DFT results

Q: What does PET-MAD, harmonic (on a structure that the potential relaxed and DFT didn't) give for Pb$_3$O$_4$ (space group Pbam)?
A: The edge ratio ν$_{high}$/ν$_{low}$ of the lowest-lying vibrational band gap predicted by an ML potential (1 for a gapless spectrum) is 1.09, the zero-point vibrational energy (ZPVE) from a machine-learning interatomic potential is 44.6 meV/atom, the vibrational contribution to the entropy at T = 298 K (ML potential) is 213.5 J/(mol K) and the harmonic vibrational heat capacity at T = 298 K using a machine-learning force field (MLFF) is 151.2 J/(mol K).
Measurements on Pb3O4 (P42/mbc) find a heat capacity of 147 J/(mol K) (298 K). Measurements on Pb3O4 (tetragonal, P42/mbc) find a standard entropy of 211 J/(mol K).

Q: What does PET-OMat, harmonic (on a structure that the potential relaxed and DFT didn't) give for NiSr$_8$N (space group P$\bar{3}$m1)?
A: The edge ratio ν$_{high}$/ν$_{low}$ of the lowest-lying vibrational band gap predicted by an ML potential (1 for a gapless spectrum) is 1, the zero-point vibrational energy (ZPVE) from a machine-learning interatomic potential is 19.6 meV/atom, the vibrational contribution to the entropy at T = 298 K (ML potential) is 457 J/(mol K) and the harmonic vibrational heat capacity at T = 298 K using a machine-learning force field (MLFF) is 243 J/(mol K).